Computed values

* Y2BiNiO6 in P1, no. 1: r2SCAN+U+rVV10 net magnetization 0.00 μB per atom
* Ba2NpZrO6 in C2/m, no. 12: r²SCAN net magnetization 0.00 μB per atom